Within r2SCAN+rVV10, a cubic TmAu(100)/fcc Ni(100) junction, fit 3 is found to have a separation work of 4.20 J m-2, a shortest interatomic distance across the interface of 2.73 Å and a contact potential difference Φ(TmAu) − Φ(Ni) of -1.27 eV.
pyrochlore TlTaO₃ was studied in GGA-PBEsol, where its computed energy gap equals 0.3 eV.
Within r²SCAN, ZrRhPtZn (I-4m2) is found to have a real part of the dielectric function at 633 nm of 8.2 and an Im(ε) at 633 nm of 24.
orthorhombic Sm₂TiO₅ (Pnma, no. 62) was studied in r²SCAN, where its cv at 298 K equals 0.363 J/(g K).
Within r²SCAN, MgZn2MoN4 (I-42m) is found to have a me* in the ab plane of 0.95 m_e and an effective mass of electrons along the crystallographic c axis of 0.45 m_e.
Within r2SCAN+SOC, cubic SnPo (F4̄3m, no. 216) is found to have a ΔEf of 0.2 eV atom⁻¹.
monoclinic LaPdCuSn₂ (P2₁/m, no. 11) was studied in r²SCAN, where its interband contribution to ε2 at 3 eV equals 11 and its interband contribution to ε2 at 5 eV equals 8.2.
Within r²SCAN, triclinic Li₂SnP₆O₁₈ (P1, no. 1) is found to have a Sn 5s orbital occupancy per atom of 0.6, a VBM-referenced center of mass of the occupied Sn 5s partial DOS of -8.69 eV, a Sn 5p orbital occupancy per atom of 0.9, a VBM-referenced center of mass of the occupied Sn 5p partial DOS of -6.02 eV, a P 3p orbital occupancy per atom of 1.2 and a VBM-referenced center of mass of the occupied P 3p partial DOS of -5.75 eV.